Formula  Symmetry  Functional  r²SCAN energy gap with spin-orbit interaction [eV]  observed
LiLa3GeS7  P63, No. 173  r2SCAN + SOC  2.31  band gap = 3.02 eV (hexagonal)
BaCaGe  Pnma, No. 62  r2SCAN + SOC  0.47  -
K3TeO3F3  R3, No. 146  r2SCAN + SOC  3.55  -
Y2PoO2  I4/mmm, No. 139  r2SCAN + SOC  0.87  -
In2Nb3F9  C2/m  r2SCAN + SOC  1.52  -
Tl2Cd2UO6  C2/m, No. 12  r2SCAN + SOC  1.40  -
Li4AlSbO6  C2, No. 5  r2SCAN + SOC  4.93  -
Fr2TlTaO4  Imm2, No. 44  r2SCAN + SOC  3.89  -
Ba2CdBiSb  Cmc21, No. 36  r2SCAN + SOC  0.33  -
Li3IO4  Pmn21, No. 31  r2SCAN + SOC  3.75  -
Ba4Nb2TeO12  R3m, No. 160  r2SCAN + SOC  3.36  -
C4H16CoN11O3  C2/c, No. 15  r2SCAN + SOC  2.28  -